ZnInNO (space group No. 26) by revPBE0 → calculated bandgap 2.0 eV
Ra2P2S6 (space group No. 14) by r2SCAN+rVV10 → average volume of radium atoms by Bader partitioning 30.5 Å^3, average volume of phosphorus atoms by Bader partitioning 10.6 Å^3, average volume of sulfur atoms by Bader partitioning 30.1 Å^3
CaAu5Ga2 (space group No. 71) by DFT-r2SCAN → Vzz at the Ca nucleus 1.76 ×10²¹ V/m², calcium electric field gradient (EFG) asymmetry parameter 0.54, Ca NQCC (absolute value) 1.74 MHz, frequency of the uppermost Ca NQR line 0.361 MHz, Vzz at the Ga nucleus 8.63 ×10²¹ V/m², gallium electric field gradient (EFG) asymmetry parameter 0.30
gallium antimonide, Cu(i) migration, q=+1 by DFT-r2SCAN → migration barrier for 3D percolation 0.22 eV
Li2CaZrCl8 (space group No. 2) by r2SCAN+rVV10 → energy above hull (E_hull) 48 meV per atom, atomisation energy per atom 4.11 eV per atom, density 2.38 g/cm^3
Y12Fe2In3 (space group No. 139) by DFT-r2SCAN → orbital-resolved DOS at EF for Y 4d (eV⁻¹ per Y atom) 0.52, orbital-resolved DOS at EF for Fe 3d (eV⁻¹ per Fe atom) 0.28, orbital-resolved DOS at EF for In 5s (eV⁻¹ per In atom) 0.009, orbital-resolved DOS at EF for In 5p (eV⁻¹ per In atom) 0.15
Cs2KMoI6 (space group No. 225) by MACE-MPA-0 (machine-learned potential) → mean atomic volume 48 Å3/atom
infinite-layer NdNiO2 by DFT-r2SCAN → Néel temperature excluding 4f moments 312 K, mean-field ordering temperature excluding 4f moments 422 K, θCW without 4f moments -248 K, magnon bandwidth 263 meV, largest spin-wave velocity 77 km/s
CdI2-type nickel dioxide, Rh at the Ni position by r2SCAN+rVV10, against HSE06's band edges → position of the defect's donor level below E_CBM 1.69 eV, acceptor ionisation energy (EA − EV) 1.69 eV, ionization energy of the deepest defect level, measured from the nearer band edge 0.79 eV, defect PL peak position 1.62 eV, classical carrier capture barrier ΔEb 8.94 eV
tungsten oxytetrabromide (space group No. 79), Nb at the W position, in equilibrium with the host's decomposition products by r2SCAN+rVV10 with HSE06 band edges (remark: further charges may be stable) → energy of formation for net charge -1 with the electron chemical potential at the VBM 2.12 eV
Cu6ZnO8 (space group No. 225) by DFT-r2SCAN → C_abs/V of a small sphere in water (400–700 nm) 20 μm²/μm³, C_abs/V of a small sphere in water (700–1350 nm) 9.0 μm²/μm³
K2AgP4O12 (space group Cc) by DFT-r2SCAN → calculated bandgap 1.1 eV
Sr4Au3Al (space group No. 25) by DFT-r2SCAN → ε2^inter(0.5 eV) 78, ε2^inter(0.75 eV) 41, ε2^inter(1 eV) 26, ε2^inter(1.25 eV) 16, ε2^inter(1.5 eV) 11, ε2^inter(2 eV) 6.5
InGa2Ge (space group R-3m) by DFT-r2SCAN → colour parameter L* 93, a* value -1, CIELAB b* -3, C* 3
Sr2Sn3Ge (space group Imm2) by DFT-r2SCAN → minimum Sn–Ge interatomic distance 2.72 Å, nearest-neighbour Sn–Sn distance 2.84 Å, minimum Sr–Ge interatomic distance 3.48 Å
Bi6MoO12 (space group No. 148) by a photodiode's simulation (drift-diffusion, with HSE06's gap and AMSET on r2SCAN's bands) → photodiode 3 dB bandwidth 1.11 GHz, bandwidth-efficiency product 1.11 GHz, saturation current density J_sat 361.7 A/cm², photodiode quantum efficiency (QE) at 355 nm 100 %
nickel sulfate (space group No. 63) by r2SCAN+U → hole effective mass along a 1.2 m_0, m*h,∥c 2.2 m_0, hole effective mass along [010] 2.5 m_0
La4GdO7 (space group No. 166) by DFT-HSE06 → calculated direct band gap 0.73 eV
AcAg5S4 (space group No. 2) by DFT-r2SCAN → E_f -0.7 eV per atom
SnS2 (space group R-3m) by r2SCAN+rVV10 → E_f -0.5 eV per atom [lab value: SnS2 (P-3m1): formation enthalpy -154 kJ/mol (298 K)]
CsAuI2Cl (space group No. 139) by r2SCAN+rVV10 → Vzz at the Cs nucleus -0.88 ×10²¹ V/m², cesium electric field gradient (EFG) asymmetry parameter 0.00, Cs NQCC (absolute value) 0.073 MHz, frequency of the uppermost Cs NQR line 0.016 MHz, Vzz at the I nucleus 82.5 ×10²¹ V/m², iodine electric field gradient (EFG) asymmetry parameter 0.04
Ag3CrO4F (space group No. 215) by DFT-r2SCAN → εs 11
Mn3OsIr8B4 (space group R3m) by DFT-r2SCAN (remark: the magnetic order is undecided) → total magnetic moment per atom 0.2 Bohr magnetons per atom
RbK2Ni2F7 (space group I4/mmm) by r2SCAN+U → VB1–VB2 splitting in the spin channel of the VBM 0.00 eV
K3AgMo2O8 (space group P-3m1) by DFT-r2SCAN → in-plane (ab) hole effective mass 16 m_0
CaTiSb (space group No. 129) by DFT-r2SCAN → Curie–Weiss temperature -383 K
BaV2SiO8 (space group P-3) by DFT-r2SCAN → first moment of the normalized barium partial phonon density of states 84 1/cm, first moment of the normalized vanadium partial phonon density of states 435 1/cm, first moment of the normalized silicon partial phonon density of states 473 1/cm, first moment of the normalized oxygen partial phonon density of states 465 1/cm
FeNi4 (space group No. 87) by DFT-PBEsol → EPC constant λ for minority-spin electrons 0.68, transport EPC parameter in the minority spin channel 0.70
Mg3Ni2 (space group No. 127), (201) facet, without spin polarization by DFT-r2SCAN → work function Φ 3.6 eV
Cd3Zn2S4Se (space group No. 160) by PBE0+SOC → calculated min. direct gap 2.255 eV
LaNi4Zn (space group No. 187) by DFT-r2SCAN → average volume of lanthanum atoms by Bader partitioning 19.9 Å^3, average volume of nickel atoms by Bader partitioning 13.7 Å^3, average volume of zinc atoms by Bader partitioning 12.6 Å^3
Zr3Au4 (space group No. 139) by DFT-r2SCAN → calculated bandgap 0.0 eV